Q: What does r2SCAN+rVV10 give for orthorhombic LiInTe2 (lithium indium telluride) [Pmc21] (gap: G0W0, wavelength: 589, thickness: 500)?
A: The computed Kane energy EP of the lowest direct interband transition is 1.63 eV.